Simulation summary

- In2 Sn1 Zn2 (space group P4/mbm): r²SCAN unscreened free-carrier plasma energy ħω_p 8.35 eV, lowest of the three principal unscreened plasma energies 7.93 eV, lowest plasmon excitation energy 11.83 eV, localized surface plasmon resonance quality factor −ε1/ε2 at 633 nm 2.2, percentage of solar radiation absorbed by an opaque slab 11 %, daylight transmission at 10 nm thickness 13 %
- Ni2 Y1 Zn1 (space group P6_3/mmc): r²SCAN unscreened free-carrier plasma energy ħω_p 4.47 eV, lowest of the three principal unscreened plasma energies 3.78 eV, lowest plasmon excitation energy 13.16 eV, localized surface plasmon resonance quality factor −ε1/ε2 at 633 nm 0.18, percentage of solar radiation absorbed by an opaque slab 37 %, daylight transmission at 10 nm thickness 25 %
- Co3 Ga1 (space group I4/mmm): r²SCAN unscreened free-carrier plasma energy ħω_p 6.37 eV, lowest of the three principal unscreened plasma energies 6.19 eV, lowest plasmon excitation energy 18.12 eV, localized surface plasmon resonance quality factor −ε1/ε2 at 633 nm 0.47, percentage of solar radiation absorbed by an opaque slab 34 %, daylight transmission at 10 nm thickness 29 %
- Al4 Ir2 La3 (space group C2/m): r²SCAN unscreened free-carrier plasma energy ħω_p 2.48 eV, lowest of the three principal unscreened plasma energies 2.13 eV, lowest plasmon excitation energy 13.38 eV, localized surface plasmon resonance quality factor −ε1/ε2 at 633 nm 0.10, percentage of solar radiation absorbed by an opaque slab 43 %, daylight transmission at 10 nm thickness 27 %